First-principles data

MgRhPt₆ in P4/mmm by DFT (r2SCAN) => CIELAB lightness L* 88, color coordinate a* -1, CIELAB b* 4, C* value in CIELAB color space 4
La4GeSiSe2 in Imma by r2SCAN+rVV10 => CIELAB lightness L* 62, color coordinate a* 1, CIELAB b* -3, C* value in CIELAB color space 3
LaPtAuAl₅ in Imm2 by DFT (r2SCAN) => CIELAB lightness L* 81, color coordinate a* 0.00, CIELAB b* -2, C* value in CIELAB color space 2
MgHf₂Pd₃ in P-3m1 by DFT (r2SCAN) => CIELAB lightness L* 68, color coordinate a* 9, CIELAB b* 9, C* value in CIELAB color space 13
Sc₄BiP₂ in Cmcm by DFT (r2SCAN) => CIELAB lightness L* 70, color coordinate a* -3, CIELAB b* 0.00, C* value in CIELAB color space 3
Sc3Ir2PdAl3 in P-62m by DFT (r2SCAN) => CIELAB lightness L* 78, color coordinate a* 0.00, CIELAB b* -1, C* value in CIELAB color space 1
Zr₂Ti₅Co₂Rh in P4/mbm by DFT (r2SCAN) => CIELAB lightness L* 80, color coordinate a* 0.00, CIELAB b* 2, C* value in CIELAB color space 2
HfIrZn in Cmcm by DFT (r2SCAN) => CIELAB lightness L* 71, color coordinate a* 3, CIELAB b* 1, C* value in CIELAB color space 3
LaIrZn₁₁ in C2/m by DFT (r2SCAN) => CIELAB lightness L* 81, color coordinate a* 1, CIELAB b* -1, C* value in CIELAB color space 1
Ni₂RhBi₄ in C2/m by DFT (r2SCAN) => CIELAB lightness L* 80, color coordinate a* 1, CIELAB b* 2, C* value in CIELAB color space 2
La₂Pd₅Pt in Pbam by DFT (r2SCAN) => CIELAB lightness L* 77, color coordinate a* -1, CIELAB b* 0.00, C* value in CIELAB color space 1
La₂N in R-3m by r2SCAN+rVV10 => CIELAB lightness L* 72, color coordinate a* 6, CIELAB b* 23, C* value in CIELAB color space 23